Calculated properties

vdW-DF-cx predicts that the (100) surface of RuSn2 [I4/mcm] (15.9 Å film) (remark: doubtful: it includes the strain energy of another functional's geometry) has a γ_surf of 1.4 J/m2.

r2SCAN predicts that the InPt4Pr (110) surface [F-43m] has a γ_surf of 1.3 J/m2.